Calculated properties

Task: estimate the r2SCAN+rVV10 shifted to the HSE06 gap result for orthorhombic Fr<sub>2</sub>Se<sub>3</sub> (#36).
Answer: refractive index at 589 nm (along a) 2.95, refractive index at 589 nm (along b) 2.11 and refractive index at 589 nm (along c) 2.31

Q: What does r2SCAN give for cubic Rb<sub>4</sub>CdPu<sub>3</sub>O<sub>12</sub> (#229)?
A: The magnetisation is 0.22 T.